First-principles data

We ran HSE06+D3 on TiS3 (titanium trisulfide) (P2_1/m) and found that its volume of the conventional unit cell is 138.7 Å³ and its number of formula units Z is 2.
When N4Sc4Zr (I4/m) is calculated with r²SCAN, the volume of the conventional unit cell (18 atoms) is 232.8 Å³.
When Cu4MnSn (F-43m) is calculated with r²SCAN, the volume of the conventional unit cell is 331.9 Å³ and the number of formula units Z is 4.
When InGaAs2 (R-3m) is calculated with r²SCAN, the volume of the conventional unit cell (hexagonal axes) is 625.0 Å³, the number of formula units Z is 6 and the volume per atom is 26.04 Å³.
When Cd4Hg2SeTe5 (P3m1) is calculated with Stillinger-Weber (force field), the volume of the conventional unit cell (12 atoms) is 394.6 Å³.
When Ag2PtSc (P4/mmm) is calculated with HSE, the volume of the conventional unit cell (4 atoms) is 70.52 Å³.
We ran PBE0-1/3 on AgCdCuGeSe4 (I-4) and found that its volume of the conventional unit cell (Z = 2) is 395.8 Å³ and its volume per atom is 24.73 Å³.
We ran HSEsol on Br2ClHf (Amm2) and found that its volume of the conventional unit cell is 512.0 Å³, its number of atoms in the cell is 16 and its volume per atom is 32.00 Å³.
When Fe2O6U (P-31m) is calculated with r²SCAN, the volume of the conventional unit cell is 103.0 Å³ and the number of formula units Z is 1.
When Ag5Sc4Zr (P4/mmm) is calculated with r2SCAN+D3(BJ)-ATM, the volume of the conventional unit cell is 196.9 Å³ and the number of formula units Z is 1.
We ran r2SCAN+rVV10 on NiS3TeV (P4mm) and found that its volume of the conventional unit cell (Z = 1) is 108.8 Å³.
We ran r2SCAN+SOC on FrCdCl3 (Pm-3m) and found that its volume of the conventional unit cell (5 atoms) is 147.5 Å³.
When Ca4RuIr3Ga2Si2 (Fmm2) is calculated with GGA-PBEsol, the volume of the conventional unit cell (Z = 4) is 963.5 Å³.
When Mn3Pd2 (P4/mmm) is calculated with GGA-PBEsol (remark: not the ground state; doubtful), the volume of the conventional unit cell is 136.3 Å³ and the number of formula units Z is 2.
We ran PET-OMAD-S (machine-learned potential) on orthorhombic potassium niobate and found that its volume of the conventional unit cell (Z = 2) is 128.7 Å³.
We ran r2SCAN+rVV10 on ScGeSi (Cmcm) and found that its volume of the conventional unit cell (12 atoms) is 210.1 Å³.
When A15 SnV3 (Pm-3n) is calculated with GGA-PBEsol, the volume of the conventional unit cell is 117.7 Å³ and the number of formula units Z is 2.
We ran r²SCAN on Sc4PdZn2Al (R-3m) and found that its volume of the conventional unit cell (hexagonal axes) is 444.7 Å³ and its number of atoms in the cell is 24.
We ran r²SCAN on Co5Ge4Mn4Ti3 (R3m) and found that its volume of the conventional unit cell (hexagonal axes) is 580.3 Å³ and its number of formula units Z is 3.
When B3P2N (Cmc21) is calculated with HSE06+D3, the volume of the conventional unit cell is 221.3 Å³ and the number of formula units Z is 4.
We ran r²SCAN on Al2PAs (P-4m2) and found that its volume of the conventional unit cell is 86.72 Å³ and its number of formula units Z is 1.
When Hf2LuZr (Pmm2) is calculated with r²SCAN, the volume of the conventional unit cell (4 atoms) is 95.25 Å³.
We ran SevenNet-0 (machine-learned potential) on Fe2Pd9Bi (I4/mmm) (remark: not the ground state) and found that its volume of the conventional unit cell is 762.0 Å³ and its number of atoms in the cell is 48.
We ran PET-OMAD-S (machine-learned potential) on Ge3O8Ti (P2/m) and found that its volume of the conventional unit cell is 115.8 Å³, its number of formula units Z is 1 and its volume per atom is 9.649 Å³.